Simulation summary

crystal	symmetry	functional	Zn-site bond length averaged over the 6 nearest neighbours [Å]
Zn7S2Se2Te3	C2/m, no. 12	r²SCAN	2.741